Simulation summary

| Compound | Symmetry | Functional | Result |
|---|---|---|---|
| V<sub>2</sub>CoPt<sub>3</sub> | Cmmm, No. 65 | r2SCAN | plasma frequency 3.12 eV; rms Fermi velocity 2.73 ×10⁵ m/s; resistivity times mean free path 15.2 ×10⁻¹⁶ Ω m²; lowest plasma frequency 1.72 eV; highest plasma frequency 3.90 eV; resistivity times mean free path along best axis 9.54 ×10⁻¹⁶ Ω m² |
| tetragonal InGaAs<sub>2</sub>(100) [zincblende (110)]/tetragonal AgAlSe<sub>2</sub>(101) interface | - | r2SCAN+rVV10 with HSE06 band edges | valence offset (film less substrate) 0.99 eV; conduction offset (film less substrate) -0.77 eV |